When Ba$_2$CuAsO in P2$_1$/m is calculated with r2SCAN+rVV10, the energy above hull is 62 meV/atom, the cohesive energy is 4.52 eV/atom and the density is 5.89 g/cm³.
When Sr$_8$ON$_4$ in F$\bar{4}$3m is calculated with r2SCAN+rVV10, the energy above hull is 62 meV/atom, the cohesive energy is 3.91 eV/atom and the density is 3.97 g/cm³.
When KAgPuCl6 in P-31c is calculated with r2SCAN+U, the energy above hull is 9 meV/atom and the density is 3.53 g/cm³.
When K2RhNp3O12 in P1 is calculated with r2SCAN+U, the energy above hull is 99 meV/atom and the density is 5.67 g/cm³.
When Ba2Cu2ThS5 in C2/m is calculated with DFT-r2SCAN, the energy above hull is 0.0 meV/atom, the cohesive energy is 5.07 eV/atom, the density is 5.49 g/cm³ and the formation energy with spin-orbit coupling is -1.813 eV/atom.
When Pb$_2$CrCl$_6$ in P2$_1$/c is calculated with r2SCAN+U+rVV10, the energy above hull is 33 meV/atom, the density is 5.14 g/cm³ and the formation energy with spin-orbit coupling is -1.272 eV/atom.
We ran DFT-r2SCAN on La$_2$MgH$_8$ in Immm and found that its energy above hull is 19 meV/atom, its cohesive energy is 3.12 eV/atom and its density is 4.40 g/cm³.
We ran r2SCAN+U on Na$_2$Cr(CO$_3$)(PO$_4$) in P2$_1$/m and found that its energy above hull is 4 meV/atom and its density is 2.86 g/cm³.
We ran DFT-r2SCAN on GdBiCu$_2$O$_2$S$_2$ in P4mm and found that its energy above hull is 4 meV/atom, its cohesive energy is 4.70 eV/atom, its density is 7.77 g/cm³ and its formation energy with spin-orbit coupling is -1.432 eV/atom.
We ran r2SCAN+U on LaCuF$_5$ in C2/c and found that its energy above hull is 101 meV/atom and its density is 4.37 g/cm³.
When AgCu$_2$Cl$_6$ in P$\bar{1}$ is calculated with r2SCAN+U+rVV10, the energy above hull is 20 meV/atom and the density is 3.72 g/cm³.
When HgPaSnI$_6$ in P$\bar{3}$1c is calculated with r2SCAN+rVV10, the energy above hull is 58 meV/atom, the cohesive energy is 2.94 eV/atom, the density is 5.20 g/cm³ and the formation energy with spin-orbit coupling is -0.717 eV/atom.
When Cs$_2$RbLuCl$_6$ in Fm$\bar{3}$m is calculated with r2SCAN+rVV10, the energy above hull is 33 meV/atom, the cohesive energy is 3.98 eV/atom and the density is 3.49 g/cm³.
We ran DFT-r2SCAN on FrCuInF$_6$ in Imma and found that its energy above hull is 0.0 meV/atom, its density is 5.51 g/cm³ and its formation energy with spin-orbit coupling is -2.560 eV/atom.
We ran DFT-r2SCAN on half-Heusler titanium cobalt antimonide and found that its energy above hull is 0.0 meV/atom, its cohesive energy is 4.64 eV/atom, its density is 7.57 g/cm³ and its formation energy with spin-orbit coupling is -0.655 eV/atom.
When Ag2NiInF7 in Imma is calculated with r2SCAN+U, the energy above hull is 12 meV/atom and the density is 5.59 g/cm³.
When In$_2$Te$_3$ (indium sesquitelluride) in Cm is calculated with r2SCAN+rVV10, the energy above hull is 39 meV/atom, the cohesive energy is 2.94 eV/atom, the density is 6.14 g/cm³ and the formation energy with spin-orbit coupling is -0.377 eV/atom. In experiments on In2Te3 (F-43m), the cohesive energy is 2.72 eV per atom (heats of formation), the density is 5.78 g/cm³ (300 K) and the formation enthalpy is -191.7 kJ/mol.
We ran DFT-r2SCAN on Ba$_4$AgCuO$_6$ in Cmcm and found that its energy above hull is 0.0 meV/atom, its cohesive energy is 4.81 eV/atom and its density is 6.40 g/cm³.
We ran r2SCAN+rVV10 on C$_{15}$H$_{18}$N$_2$O$_3$ in P2$_1$ and found that its energy above hull is 131 meV/atom, its cohesive energy is 4.88 eV/atom and its density is 1.35 g/cm³.
We ran DFT-r2SCAN on LiNbTeO6 in R3 and found that its energy above hull is 0.0 meV/atom, its cohesive energy is 5.03 eV/atom, its density is 5.26 g/cm³ and its formation energy with spin-orbit coupling is -1.989 eV/atom.
We ran DFT-r2SCAN on Ca$_4$YbO(BO$_3$)$_3$ in Cm and found that its energy above hull is 9 meV/atom, its cohesive energy is 6.36 eV/atom, its density is 3.97 g/cm³ and its formation energy with spin-orbit coupling is -3.178 eV/atom.
When NiAsF in P21 is calculated with DFT-r2SCAN, the energy above hull is 349 meV/atom, the cohesive energy is 3.72 eV/atom and the density is 5.88 g/cm³.
When Rb$_2$Ni$_3$S$_4$ in Fmmm is calculated with DFT-r2SCAN, the energy above hull is 0.0 meV/atom, the cohesive energy is 3.91 eV/atom and the density is 3.93 g/cm³.
We ran r2SCAN+U on Mn$_3$(PO$_4$)$_2$ (trimanganese bis(orthophosphate)) in P2$_1$/c and found that its energy above hull is 9 meV/atom and its density is 3.36 g/cm³. Measurements on Mn3(PO4)2 (phase not stated) find a density of 3.798 g/cm³ (X-ray cell).
We ran DFT-r2SCAN on Cs$_2$RbSiF$_7$ in Cmmm and found that its energy above hull is 5 meV/atom, its cohesive energy is 4.50 eV/atom and its density is 4.24 g/cm³.
We ran r2SCAN+rVV10 on Na$_2$MgBr$_4$ in Cmmm and found that its energy above hull is 12 meV/atom, its cohesive energy is 3.18 eV/atom and its density is 3.35 g/cm³.
We ran r2SCAN+rVV10 on C12H13NO4S in P-1 and found that its energy above hull is 230 meV/atom, its cohesive energy is 4.85 eV/atom and its density is 1.58 g/cm³.
When Cs2AgPuCl6 in Fm-3m is calculated with r2SCAN+U, the energy above hull is 0.0 meV/atom and the density is 4.29 g/cm³.
When GdO(OH) (gadolinium oxide hydroxide) in P2$_1$/m is calculated with DFT-r2SCAN, the energy above hull is 0.0 meV/atom, the cohesive energy is 5.79 eV/atom and the density is 6.81 g/cm³.
When Na$_2$ZrBr$_6$ in P$\bar{3}$1m is calculated with r2SCAN+rVV10, the energy above hull is 0.0 meV/atom, the cohesive energy is 3.59 eV/atom and the density is 3.75 g/cm³.
When Cs$_3$KV$_2$Br$_9$ in C2/m is calculated with r2SCAN+U+rVV10, the energy above hull is 58 meV/atom and the density is 4.21 g/cm³.
When CsRbBrCl in F$\bar{4}$3m is calculated with r2SCAN+rVV10, the energy above hull is 24 meV/atom, the cohesive energy is 3.25 eV/atom and the density is 4.04 g/cm³.